FeSiTa (100) surface (No. 62), 9.2 Å thick layer
functional: DFT-PBEsol
theoretical energy band gap: 0.00 eV

Br₂ClSc₂ (No. 12)
functional: DFT-r2SCAN
V/N: 28.1 Å³/atom

Ag₁₅Mg₄Sn (No. 123)
functional: DFT-r2SCAN
R(450 nm): 64 %
R(550 nm): 76 %
R(633 nm): 89 %
R(650 nm): 89 %

InGaP₂(112) [zincblende (110)]/ScAuSn(110) interface
functional: r2SCAN+rVV10
work per unit area to separate the interface into two free surfaces: 1.53 J/m2
shortest interfacial contact distance: 2.51 Å
interface dipole Δ: 0.28 eV